Simulation summary

Compound, Space group, Functional, Result
Ba2 O6 Sn1 Zr1, "Fm-3m, No. 225", r²SCAN, unit-cell volume 579.5 Å³; number of atoms in the cell 40
NaCuBr2, P4/mmm, PET-MAD-S 1.6 (machine-learned potential), unit-cell volume 88.40 Å³; number of formula units Z 1; volume per atom 22.10 Å³
InGa3N2As2, Pm, WC, unit-cell volume (8 atoms) 144.7 Å³
Ta3VC2P2, P-3m1, HSEsol, unit-cell volume (Z = 2) 200.1 Å³
CrWP8, C2, r²SCAN, unit-cell volume 313.0 Å³; number of atoms in the cell 20
As1 In4 N1 P2, "R3m, No. 160", GFN1-xTB (tight binding), "unit-cell volume (hexagonal axes, Z = 3) 586.4 Å³; volume per atom 24.43 Å³"
Hf3 In1 Rh4, "C2/m, No. 12", PET-OMAD-S (machine-learned potential), unit-cell volume (16 atoms) 267.8 Å³; volume per atom 16.74 Å³
Al1 Au1, "Pnma, No. 62", GGA-PBEsol, unit-cell volume (Z = 4) 136.1 Å³; volume per atom 17.01 Å³
TiAu2Zn, P4/mmm, GGA-PBEsol, unit-cell volume 63.65 Å³; number of atoms in the cell 4
Pd1 S1 Se1, "P-1, No. 2", vdW-DF3-opt2, unit-cell volume 121.6 Å³; number of atoms in the cell 6
CdZn2HgSe2Te2, Cmm2, Stillinger-Weber (force field), unit-cell volume 448.2 Å³; number of formula units Z 2; volume per atom 28.01 Å³
Cu3 Hf4 O12 Sr1, "Im-3, No. 204", r2SCAN+U, unit-cell volume (Z = 2) 467.6 Å³; volume per atom 11.69 Å³
β-Si3N4, -, DFT-LDA, unit-cell volume (14 atoms) 144.5 Å³
N4 Ta1 Ti2 W1, "I4/mmm, No. 139", HISS+SOC, unit-cell volume (16 atoms) 155.3 Å³
NiRh3Be16Al4, P-43m, r²SCAN, unit-cell volume (Z = 1) 224.4 Å³
MgCdZn2O4, I4/mmm, GGA-PBEsol, unit-cell volume 169.6 Å³; number of formula units Z 2
Ag1 Ti2 V1, "P42/mmc, No. 131", HSE, unit-cell volume 125.3 Å³; number of formula units Z 2; volume per atom 15.67 Å³
K2 Li1 O4 V1, "I-4, No. 82", r²SCAN, unit-cell volume 239.8 Å³; number of atoms in the cell 16
Mo3 Pt2 Ru1 Si3, "P3m1, No. 156", PET-OMat-S (machine-learned potential), unit-cell volume (9 atoms) 151.9 Å³
wurtzite CdSe, "P63mc, No. 186", r2SCAN+D3(BJ), unit-cell volume (4 atoms) 113.2 Å³
BaSrRu2O6, Amm2, DFT-LDA, unit-cell volume 243.6 Å³; number of atoms in the cell 20
As7 N1 Si4, "R3, No. 146", HSEsol, unit-cell volume (hexagonal axes) 587.8 Å³; number of formula units Z 3
La8 N4 O3 Se3, "Pm, No. 6", MACE-MPA-0 (machine-learned potential), unit-cell volume 408.9 Å³; number of atoms in the cell 18
Sb3S4, P63/m, HSEsol, unit-cell volume (14 atoms) 334.7 Å³